{"formula": "Zr4IrCu", "sg": "Cmmm", "xc": "DFT (PBEsol)", "atomic volume [Å^3/atom]": 18.8}
{"formula": "NaCuCoO4", "sg": "P2/m", "xc": "r2SCAN+U", "electric field gradient Vzz at Na [×10²¹ V/m²]": -1.20, "electric field gradient asymmetry η at the sodium nucleus": 0.31, "Na quadrupolar coupling constant CQ (absolute value) [MHz]": 3.02, "highest NQR transition frequency for Na [MHz]": 1.53, "electric field gradient Vzz at Cu [×10²¹ V/m²]": -0.41, "electric field gradient asymmetry η at the copper nucleus": 0.54}